Calculated properties

Within TM, Au3Hf2Rh [P4mm] (uniaxial strain ∥ [110]: +0.5%) is found to have a DOS near E_F (about ±0.2 eV) of 0.460 states/eV per atom, an E_strained − E_unstrained of 0.340 meV/atom and a σ (uniaxial, tension positive) of 1.409 GPa.